{"formula": "monoclinic Nb2 Pd1 S5", "sg": "C2/m", "xc": "DFT (r2SCAN)", "distance between the nearest palladium and sulfur atoms [Å]": 2.34, "distance between the nearest niobium and sulfur atoms [Å]": 2.46}
{"formula": "Nb(AsF6)F4", "sg": "P-1", "xc": "r2SCAN with spin–orbit coupling", "r2SCAN+SOC band gap [eV]": 5.41}
{"formula": "tetragonal Al1 Ni6 Zn1", "sg": "P4/mmm", "xc": "DFT (r2SCAN)", "J_s [T]": 0.31, "spin polarisation P(E_F) [%]": -60}
{"formula": "trigonal Ag2 Ca3 P4 Zn2", "sg": "P-3m1", "xc": "DFT (r2SCAN)", "distance between the nearest silver and phosphorus atoms [Å]": 2.43, "distance between the nearest zinc and phosphorus atoms [Å]": 2.47, "distance between the nearest calcium and phosphorus atoms [Å]": 2.99}
{"formula": "SrRhBi2", "sg": "Cmcm", "xc": "r2SCAN+rVV10", "number of electrons in occupied 4d states per Rh atom": 8.6, "Rh 4d-band center vs. E_F (occupied states) [eV]": -2.26, "number of electrons in occupied 6s states per Bi atom": 1.8, "Bi 6s-band center vs. E_F (occupied states) [eV]": -11.21, "number of electrons in occupied 6p states per Bi atom": 3.6, "Bi 6p-band center vs. E_F (occupied states) [eV]": -2.96}
{"formula": "orthorhombic ordered Hg0.5Zn0.5Se", "sg": "Pna21", "case": "self-trapped hole (STH)", "xc": "r2SCAN+rVV10", "remark": "no self-trapped carrier was found", "energy gain upon self-trapping [eV]": 0.00}
{"formula": "hexagonal Al1 La3 Ni1 S7", "sg": "P63", "xc": "DFT (r2SCAN)", "magnetic moment per atom [μB/atom]": 0.00}
{"formula": "gamma-gallium selenide", "sg": "R3m", "case": "Va_Ga, site 3a at 0 0 0.1", "xc": "r2SCAN+rVV10 with HSE06 band edges", "remark": "further charges may be stable", "ZPL position for hole capture by a center of charge -2 [eV]": 1.47, "Franck–Condon shift for hole capture at charge -2 [eV]": 0.31, "mean phonon energy ħω for hole capture at q = -2 [meV]": 11, "HR factor S, lower limit (h⁺ capture, charge state -2)": 29.7, "classical activation barrier to radiationless hole capture at a centre of charge -2 [eV]": 1.07, "peak photon energy emitted if hole capture by the -2 charge state is radiative [eV]": 1.16}
{"formula": "hexagonal As1 Ba2 Bi1 Li2", "sg": "P-6m2", "case": "on the lattice of Li2Ba2SbBi", "xc": "PBE0", "calculated band gap [eV]": 1.79}
{"formula": "monoclinic Mn2 Sc1 Se3", "sg": "C2/m", "xc": "DFT (r2SCAN)", "resistivity–mean free path product along the worst axis [×10⁻¹⁶ Ω m²]": 149, "spin polarization of the current [%]": 18}
{"formula": "rhombohedral N8 Sr4 Th3 U1", "sg": "R-3m", "xc": "DFT (r2SCAN)", "enthalpy of formation [eV/atom]": -1.50}
{"formula": "Cu2Al", "case": "(10-10) film, about 11 Å thick ({211} on the underlying cubic axes), with In for the outermost Al", "xc": "DFT (PBEsol)", "mean NN distance [Å]": 2.449, "distance between the outermost atomic planes [Å]": 10.24, "shortest interatomic distance between a substituted site and the remainder of the film [Å]": 2.567}
{"formula": "Ba8NSe3S3", "sg": "R-3m", "xc": "r2SCAN+rVV10", "volume [Å3/atom]": 35.4}
{"formula": "rhombohedral Al4 Cu1 In1 S8", "sg": "R3m", "xc": "DFT (r2SCAN)", "number of electrons in occupied 3p states per S atom": 4.7, "occupied S 3p band centre relative to the VBM [eV]": -3.48}
{"formula": "zeta-Cu10Sb3", "case": "Mössbauer hyperfine parameters of 121Sb", "xc": "DFT (r2SCAN)", "antimony isomer shift referenced to InSb [mm/s]": 0.91, "electric quadrupole interaction parameter eQV_zz for antimony [mm/s]": -1.97, "antimony electric field gradient (V_zz) [×10²¹ V/m²]": 4.49, "antimony electric field gradient (EFG) asymmetry parameter": 0.80}
{"formula": "Co3Ni", "sg": "P21/m", "xc": "DFT (r2SCAN)", "remark": "metallic, and in good metals electrons carry most of the heat", "B/G": 2.11, "P-wave velocity V_P [km/s]": 6.35, "shear sound velocity [km/s]": 3.42, "average elastic wave velocity v_m [km/s]": 3.82, "θ_Debye [K]": 517, "lower limit of lattice thermal conductivity [W/m-K]": 1.5}
{"formula": "amorphous Si63Zn25Al12 oxide", "xc": "r2SCAN+rVV10", "remark": "a learned potential made the glass; this method failed its lab check; its conductivities tend to be low", "Allen–Feldman thermal conductivity κ_AF at 300 K [W/m-K]": 0.794, "300 K thermal diffusivity [mm²/s]": 0.418}
{"formula": "Y12Ni5Sn", "sg": "Immm", "xc": "DFT (r2SCAN)", "bulk modulus B_0 [GPa]": 59}
{"formula": "rhombohedral Ge1 In1 Sb1", "sg": "R3m", "xc": "hybrid DFT (HSE06)", "bulk modulus B_0 [GPa]": 29}
{"formula": "Co5GaAl4", "sg": "P4/mmm", "xc": "DFT (r2SCAN)", "remark": "metallic, and in good metals electrons carry most of the heat", "B/G": 1.37, "P-wave velocity V_P [km/s]": 7.13, "shear sound velocity [km/s]": 4.34, "average elastic wave velocity v_m [km/s]": 4.79, "θ_Debye [K]": 633, "lower limit of lattice thermal conductivity [W/m-K]": 1.7}
{"formula": "tetragonal Cr1 Ni5", "sg": "P4/mmm", "xc": "DFT (PBEsol)", "calculated band gap [eV]": 0.00}
{"formula": "zinc-blende GaAs", "sg": "F-43m", "case": "Se on As's site next to Zn on Ga's site", "xc": "hybrid DFT (HSE06)", "binding energy (positive = bound) for Se_As• + Zn_Ga′ ⇌ (Se_As–Zn_Ga)× [eV]": 0.53}
{"formula": "hexagonal Nb1 S2 Se2 Sn1", "sg": "P-6m2", "case": "at 0.5 GPa", "xc": "r2SCAN+D3(BJ)", "volume [Å3/atom]": 21.8}
{"formula": "TiNiSi-type TiPtGe", "xc": "r2SCAN with spin–orbit coupling", "remark": "The undoped crystal's own electrons and holes change the coefficient by 10 μV/K or more up to 10²⁰ per cm³ at 300 K, up to 10²¹ at 600 K and up to 10²¹ at 900 K, and the second set's often at heavier doping and lower temperature too. Those values hang on the overlap, and on giving electrons and holes the same relaxation time. HSE06 gives these bands no gap", "intrinsic Seebeck coefficient along the a axis at 300 K [μV/K]": 50, "intrinsic Seebeck coefficient along the a axis at 600 K [μV/K]": 54, "intrinsic Seebeck coefficient along the a axis at 900 K [μV/K]": 47, "undoped b-axis Seebeck coefficient at 300 K [μV/K]": 6, "undoped b-axis Seebeck coefficient at 600 K [μV/K]": -6, "undoped b-axis Seebeck coefficient at 900 K [μV/K]": 5}